fluorite-type LaH2 (Fm-3m), +2% biaxial strain in the (110) plane; r²SCAN; electron-phonon coupling strength λ: 0.274; average distance an electron travels between collisions at 300 K: 7.545 nm
LaYGaAl (F-43m); r²SCAN; electron-phonon coupling strength λ: 0.296; average distance an electron travels between collisions at 300 K: 9.870 nm